Simulation summary

DFT-HSE06 run on Cs2GaReO6 (P-1) finished: computed minimum direct band gap = 4.08 eV
DFT-r2SCAN run on YNaSi₂O₆ (P2₁/c) finished: computed minimum direct band gap = 5.46 eV